First-principles data

* HS2O4Cl3 in P-1: r2SCAN+D4 net moment 0.0 μB per atom
* Zr2HS3Br3 in Cm: r2SCAN+rVV10 net moment 0.0 μB per atom
* LiThCuP2 in P3m1: DFT-LDA net moment 0.0 μB per atom
* RbCdAs in P63/mmc: r2SCAN meta-GGA net moment 0.0 μB per atom
* Cs2S2O6 in P63mc: r2SCAN meta-GGA net moment 0.0 μB per atom
* K2FeP2O7 in P-421m: r2SCAN+U (remark: the magnetic order is undecided) net moment 0.0 μB per atom
* pyrochlore iron(III) fluoride: r2SCAN+U net moment 0.0 μB per atom
* ZrCd in P4/nmm: r2SCAN meta-GGA net moment 0.0 μB per atom
* scandium monoxide (ScO) in Pm-3m: r2SCAN meta-GGA net moment 0.2 μB per atom
* WFeSn in F-43m: r2SCAN meta-GGA net moment 0.0 μB per atom
* CsFePO4 in Pnma: r2SCAN meta-GGA net moment 0.0 μB per atom
* CsOsTeO6 in P4122: r2SCAN+rVV10 net moment 0.0 μB per atom
* YPt2Sn in P63/mmc: r2SCAN+rVV10 net moment 0.0 μB per atom
* CsHgCl3 in P4/mmm: r2SCAN+rVV10 net moment 0.0 μB per atom
* NaSc(SO4)2 in R3: r2SCAN+rVV10 net moment 0.0 μB per atom
* Ti2TaMo4 in R-3m: r2SCAN meta-GGA net moment 0.0 μB per atom
* ScZr2N3 in I4/mmm: r2SCAN meta-GGA net moment 0.0 μB per atom
* KCu2S2 in P-3m1: r2SCAN+rVV10 net moment 0.0 μB per atom
* CuGaSi2As4 in I-4: HSE06 hybrid DFT net moment 0.0 μB per atom
* Ca2Al3Si in R-3m: DFT (PBEsol) net moment 0.0 μB per atom
* CsAgF2 in I4/mcm: r2SCAN meta-GGA net moment 0.0 μB per atom
* Li4BN2Cl in R-3m: r2SCAN meta-GGA net moment 0.0 μB per atom
* potassium tantalate (KTaO3) in R-3: r2SCAN meta-GGA net moment 0.0 μB per atom
* ZrNi4Cd in R-3m: r2SCAN meta-GGA net moment 0.0 μB per atom